DFT results

Within r2SCAN, sodium tungsten phosphide (Na₆WP₄) [#186] is found to have an elastic shear modulus of 16.8 GPa, a modulus of elasticity of 42.9 GPa, a Poisson ratio of 0.28, a mass density of 2.88 g/cm3, a K of 31.9 GPa and an A^U of 0.01.
Within r2SCAN, copper gold germanide (Cu₄Au₄Ge) [#139] is found to have an elastic shear modulus of 21.4 GPa, a modulus of elasticity of 61.2 GPa, a Poisson ratio of 0.43, a mass density of 13.7 g/cm3, a K of 140 GPa and an A^U of 0.74.
Within r²SCAN+rVV10, TiTeSe₄ [#10] is found to have an elastic shear modulus of 22.2 GPa, a modulus of elasticity of 54.6 GPa, a Poisson ratio of 0.23, a mass density of 5.41 g/cm3, a K of 26.8 GPa and an A^U of 3.6.
Within r2SCAN, Ti3FeCo2 [P-3m1] is found to have an elastic shear modulus of 90.0 GPa, a modulus of elasticity of 225 GPa, a Poisson ratio of 0.25, a mass density of 6.62 g/cm3, a K of 152 GPa and an A^U of 0.02.
intermetallic LaPdZnAl₂ [#44] was studied in r2SCAN, where its elastic shear modulus equals 34.0 GPa, its modulus of elasticity equals 90.3 GPa, its Poisson ratio equals 0.33, its mass density equals 5.99 g/cm3, its K equals 86.7 GPa and its A^U equals 0.74.
Within r2SCAN, intermetallic Mg₆ZnAl [#187] is found to have an elastic shear modulus of 22.1 GPa, a modulus of elasticity of 57.5 GPa, a Poisson ratio of 0.30, a mass density of 2.46 g/cm3, a K of 47.8 GPa and an A^U of 0.18.
Within r2SCAN, intermetallic NiPdSn₂ [#26] is found to have an elastic shear modulus of 36 GPa and a modulus of elasticity of 97 GPa.
Within PBEsol, chalcopyrite CdSnSb₂ is found to have an elastic shear modulus of 19 GPa and a modulus of elasticity of 50 GPa.